| compound | symmetry | functional | remark | result |
|---|---|---|---|---|
| tetragonal CoNiZn₂ | P4/mmm, No. 123 | PBEsol | - | cell volume 45.38 Å³; number of atoms in the cell 4; volume per atom 11.34 Å³ |
| orthorhombic SrNiRuSi₂ | F222, No. 22 | PBEsol | - | cell volume (Z = 4) 336.8 Å³; volume per atom 16.84 Å³ |
| trigonal AgLi₂AcBi₂ | P3̄m1, No. 164 | r²SCAN | - | cell volume 154.2 Å³; number of atoms in the cell 6 |
| Fe3Ir | Fm-3m | r²SCAN | - | cell volume (Z = 4) 203.6 Å³ |
| trigonal K₂Pb₇ | P3̄m1, No. 164 | LDA | - | cell volume 296.8 Å³; number of formula units Z 1; volume per atom 32.98 Å³ |
| TiCrN2 | Imma | PBEsol | - | cell volume (Z = 8) 284.6 Å³; volume per atom 8.894 Å³ |
| rhombohedral Li₂NiMn₃O₈ | R3̄m, No. 166 | SevenNet-l3i5+D3(BJ) (machine-learned potential) | not the ground state | cell volume (hexagonal axes) 422.4 Å³; number of atoms in the cell 42 |
| Fe2CoGe | P4/mmm | HSE06 | - | cell volume (Z = 1) 51.46 Å³; volume per atom 12.86 Å³ |